Simulation summary

crystal	space group	system	theory	highest phonon energy [meV]
B$_2$Ta$_3$	P4/mbm, #127	-	r2SCAN	76
Heusler TbPd2Sn	-	-	r2SCAN	19
C$_3$HfZr$_2$	P$\bar{3}$m1, #164	-	PBEsol+SOC	84
Al$_4$Au$_3$GaLa$_2$	P$\bar{4}$m2, #115	-	r2SCAN	39
zinc blende OZn	-	electron carriers	PBEsol on HSE06 bands	71
MoRh$_2$Zn	P4/mmm, #123	-	r2SCAN	32
P$_4$Ru$_6$Sc	P$\bar{6}$m2, #187	-	r2SCAN	56
La5AsTe4	I4/mmm	-	r2SCAN	22
AlPtSm	Pnma, #62	-	r2SCAN	35
hcp Ag	P6$_3$/mmc, #194	-	r2SCAN	20
Zn4TeSe3	P-43m	holes	PBEsol on HSE06 bands+SOC	30
Cd$_3$Ho	Cmcm, #63	-	r2SCAN	18
C15 TaV2	Fd-3m	-	r2SCAN	45
BPt	P$\bar{3}$m1, #164	-	r2SCAN	85
HfSiSe	P4/nmm	-	r2SCAN	51
Au$_2$Si$_2$Sm	I4/mmm, #139	-	r2SCAN	57
cuprite Cu$_2$O	-	electron carriers	PBEsol on HSE06 bands	83